Calculated properties

Formula; Symmetry; Case; Functional; Remark; Result; experiment
Hf₂Fe₂Co₅; No. 69; -; r²SCAN; -; "electrons per atom (filled shells, Hf 5d) 3.2; band centre from the Fermi level (filled shells, Hf 5d) -2.72 eV; electrons per atom (filled shells, Fe 3d) 6.8; band centre from the Fermi level (filled shells, Fe 3d) -2.85 eV; electrons per atom (filled shells, Co 3d) 7.8; band centre from the Fermi level (filled shells, Co 3d) -2.60 eV"; -
Rb₄MnBr₆; No. 167; -; r²SCAN+U+rVV10; -; "mean Bader basin volume (Rb) 28.3 Å³; mean Bader basin volume (Mn) 12.6 Å³; mean Bader basin volume (Br) 40.9 Å³"; -
Mg₂Pd₂Si₃; No. 12; -; r²SCAN; -; formation energy -0.38 eV/atom; -
PtSe₂; No. 164; on the r2SCAN structure; an optimally tuned hybrid with spin-orbit coupling; -; theoretical band gap 0.79 eV; PtSe2 (1T, P-3m1): band gap = 0.62 eV (film, bilayer, scanning tunneling spectroscopy)
Cmcm BaZnOS(010) on P63/mmc Na3P(10-11); -; -; r²SCAN+rVV10; -; "work of separation 0.372 J/m²; shortest distance across 2.84 Å; interface dipole 0.790 eV"; -
SrCaCuGe₂Si; No. 69; -; r²SCAN; -; "unscreened plasma energy of free electrons 1.84 eV; least unscreened plasma energy over polarisations 1.43 eV; lowest plasmon 13.43 eV; sunlight absorbed by an opaque piece 58 %; daylight through a 10 nm film 23 %; width of hyperbolic range 0.00 eV"; -
Mg5NiZn4; P4/mmm; -; r²SCAN; -; "electrons per atom (filled shells, Ni 3d) 9.1; band centre from the Fermi level (filled shells, Ni 3d) -1.57 eV; electrons per atom (filled shells, Zn 3d) 10; band centre from the Fermi level (filled shells, Zn 3d) -7.72 eV"; -
MnPSe3; C2/m; at 600 K; r²SCAN+rVV10; -; "lattice thermal conductivity 1.7 W/(m K); isotopically pure lattice thermal conductivity 1.8 W/(m K); lattice thermal conductivity in 100 nm grains 1.3 W/(m K); lattice thermal diffusivity 1.0 mm²/s; isochoric heat capacity 1.71 MJ/(m³ K); heat capacity weighted anharmonic linewidth percent of frequency 4.0"; -
B2 FeSi; -; at 6 GPa; PET-OMAD-S (machine-learned potential); -; volume 10.0 Å³/atom; -
Ti3Ta2B6; Cmmm; -; r²SCAN; -; formation energy -0.96 eV/atom; -
BaHf(PO4)2; C2/m; holes; r²SCAN + SOC; -; "Seebeck coefficient at 600 K (doping 1e+18 per cm³) 794 μV/K; Seebeck coefficient at 600 K (doping 1e+19 per cm³) 595 μV/K; Seebeck coefficient at 600 K (doping 1e+20 per cm³) 397 μV/K; Seebeck coefficient at 600 K (doping 1e+21 per cm³) 202 μV/K"; -
RaCeAgSe₃; No. 63; -; r²SCAN+rVV10; -; net magnetic moment 0.00 μB/atom; -
C₅H₆S₄; No. 15; -; r²SCAN+rVV10; -; "bulk over shear modulus 2.42; longitudinal sound speed 3.17 km/s; transverse sound speed 1.64 km/s; mean sound speed 1.84 km/s; Debye temperature 233 K; minimum lattice thermal conductivity 0.65 W/(m K)"; -
Au4Al; I4/m; -; r²SCAN; -; "field gradient Vzz (Al) -0.05 ×10²¹ V/m²; field gradient's asymmetry (Al) 0.00"; -
NaCaMgInBr₆; No. 146; -; HSE; -; "theoretical smallest direct gap 4.095 eV; hole mass (harmonic mean over directions) 2.888 m_e"; -
Co₂₀Al₃B₆; No. 225; -; r²SCAN+DMFT at 600 K with a fixed double counting; -; "magnetic ions' share of the states at the poorer edge of the gap by DMFT, taken as 0 if there is no gap or a wide band sets it 0.00 %; mean lasting moment of the Co atoms by DMFT 0.35 μB"; -
Y4PtTeS2; P2/m; -; r²SCAN; -; states at Fermi level with spin-orbit coupling 0.62 per eV per atom; -
ordered Cd₀.₂Zn₀.₈O; No. 119; at 300 K; r²SCAN; -; "lattice thermal conductivity within one 100 nm grain (a) 13 W/(m K); lattice thermal conductivity within one 100 nm grain (b) 13 W/(m K); lattice thermal conductivity within one 100 nm grain (c) 4.4 W/(m K)"; -
Na₃U₂TiN₆; No. 12; -; r²SCAN; -; "shear modulus 49.9 GPa; Young's modulus 130 GPa; Poisson ratio 0.31; density 6.93 g/cm³; hydrostatic bulk modulus 98.8 GPa; universal anisotropy index 2.0"; -
Ta2O5; I41/amd; -; r²SCAN; -; bulk modulus 235 GPa; -
ordered Mg₀.₂₅Cd₀.₇₅SeO₃; No. 2; -; r²SCAN; -; "elastic constant (C11) 71.9 GPa; elastic constant (C12) 34.7 GPa; elastic constant (C13) 34.3 GPa; elastic constant (C22) 87.5 GPa; elastic constant (C23) 32.6 GPa; elastic constant (C33) 81.7 GPa"; -
P-4m2 AlInAs2(112) [zincblende (110)] on F-43m BeTe(110); -; -; HSE; not checked against measurements; "valence offset (film less substrate) 0.11 eV; conduction offset (film less substrate) -0.85 eV"; -
Ba2CdBr6; P21/c; at 300 K; r²SCAN+rVV10; -; "lattice thermal conductivity (a) 0.57 W/(m K); lattice thermal conductivity (b) 0.67 W/(m K); lattice thermal conductivity (c) 0.62 W/(m K)"; -
BaSrCaFeO₅; No. 44; -; r²SCAN; -; formation energy -2.58 eV/atom; -